DFT results

According to r2SCAN, Zr3Pd2In3 in P-62m has an energy above hull of 32 meV/atom, a cohesive energy of 4.65 eV/atom, a states at Fermi level of 0.70 per eV per atom, an unenhanced Sommerfeld coefficient of 13.20 mJ/(mol K²) and a density of 8.43 g/cm³.
At the PBEsol+DMFT level, Cr8InGa in P4/m (strained +4.5% in shear between [110] and [001]) shows an electronic heat capacity coefficient γ of 26.94 mJ/(mol K²).
At the r2SCAN level, BaPtSn2 in R-3m shows an energy above hull of 24 meV/atom, a cohesive energy of 4.36 eV/atom, a states at Fermi level of 0.35 per eV per atom, an unenhanced Sommerfeld coefficient of 3.32 mJ/(mol K²), a density of 8.30 g/cm³ and a formation energy with spin-orbit coupling of -0.780 eV/atom.
At the r2SCAN level, CdZnO2 in P-4m2 shows an isochoric heat capacity (50 K) of 22.4 J/(mol K), an isochoric heat capacity (100 K) of 41.6 J/(mol K), an isochoric heat capacity (200 K) of 68.8 J/(mol K), an isochoric heat capacity (298 K) of 82.4 J/(mol K), an isochoric heat capacity (600 K) of 94.8 J/(mol K) and an isochoric heat capacity (1000 K) of 98.0 J/(mol K).
At the PBEsol+DMFT level, VZn3Ga3 in R-3m shows an electronic heat capacity coefficient γ of 4.949 mJ/(mol K²).
At the r2SCAN level, Pt4Zn5Ga2 in P2/m shows an energy above hull of 91 meV/atom, a cohesive energy of 3.73 eV/atom, a states at Fermi level of 0.25 per eV per atom, an unenhanced Sommerfeld coefficient of 6.5 mJ/(mol K²), a density of 11.72 g/cm³ and a formation energy with spin-orbit coupling of -0.457 eV/atom.
According to r2SCAN+rVV10, Mg2HgCdSe4 in I-42m has a vibrational entropy (50 K) of 60.8 J/(mol K), a vibrational entropy (100 K) of 133.6 J/(mol K), a vibrational entropy (200 K) of 242.4 J/(mol K), a vibrational entropy (298 K) of 315.2 J/(mol K), a vibrational entropy (600 K) of 450.4 J/(mol K) and a vibrational entropy (1000 K) of 551.2 J/(mol K).
According to r2SCAN, BaRhGa2 in Pmmn has an energy above hull of 76 meV/atom, a cohesive energy of 3.90 eV/atom, a states at Fermi level of 0.63 per eV per atom, an unenhanced Sommerfeld coefficient of 5.92 mJ/(mol K²) and a density of 6.66 g/cm³.
At the r2SCAN level, La2IrAl3 in R-3m shows an energy above hull of 68 meV/atom, a cohesive energy of 4.96 eV/atom, a states at Fermi level of 0.37 per eV per atom, an unenhanced Sommerfeld coefficient of 5.16 mJ/(mol K²), a density of 7.36 g/cm³ and a formation energy with spin-orbit coupling of -0.665 eV/atom.
According to PBEsol+DMFT, TiOsPb in Cmcm (in the TiFePb lattice) has an electronic heat capacity coefficient γ of 4.767 mJ/(mol K²).
At the r2SCAN level, Y8CN3S4 in R-3m shows an energy above hull of 15 meV/atom, a cohesive energy of 6.15 eV/atom, a states at Fermi level of 0.29 per eV per atom, an unenhanced Sommerfeld coefficient of 11.0 mJ/(mol K²) and a density of 5.15 g/cm³.
At the r2SCAN level, PdIn in R-3m shows a mean linear thermal expansion coefficient at 300 K of 19.08 10⁻⁶/K, a mean Grüneisen parameter at 300 K of 3.294, a heat capacity at constant pressure at 300 K of 51.94 J/(mol K) and an entropy at 298.15 K of 90.40 J/(mol K).
At the r2SCAN+rVV10 level, 75TiO2-13.1Ta2O5-11.9Nb2O5 glass (mol%) (remark: a learned potential made the glass) shows a vibrational entropy at 300 K of 2.21 k_B per atom and a zero-point energy of 73.2 meV/atom.
According to r2SCAN, LiInP2O7 in P21 has a vibrational entropy (50 K) of 12 J/(mol K), a vibrational entropy (100 K) of 44 J/(mol K), a vibrational entropy (200 K) of 114 J/(mol K), a vibrational entropy (298 K) of 177 J/(mol K), a vibrational entropy (600 K) of 323 J/(mol K) and a vibrational entropy (1000 K) of 451 J/(mol K).
At the r2SCAN level, CaCo4Sn6 in I-42m shows an energy above hull of 42 meV/atom, a cohesive energy of 3.79 eV/atom, a states at Fermi level of 0.42 per eV per atom, an unenhanced Sommerfeld coefficient of 10.8 mJ/(mol K²), a density of 7.92 g/cm³ and a formation energy with spin-orbit coupling of -0.107 eV/atom.
At the r2SCAN level, MgIn2 in C2/m shows an energy above hull of 51 meV/atom, a cohesive energy of 2.22 eV/atom, a states at Fermi level of 0.42 per eV per atom, an unenhanced Sommerfeld coefficient of 2.97 mJ/(mol K²) and a density of 5.80 g/cm³.